Computed values

1. Ti3NbAs5 (Cm, #8): r2SCAN+rVV10 magnetic moment 0.00 μB per formula unit
2. FeNi2Ga3 (P4/mmm, #123): DFT-r2SCAN magnetic moment 0.00 μB per formula unit
3. Cr2ZnGe (C2/m, #12): DFT-r2SCAN magnetic moment 0.00 μB per formula unit
4. Cu5S2Cl3 (Cm, #8): DFT-r2SCAN magnetic moment 0.00 μB per formula unit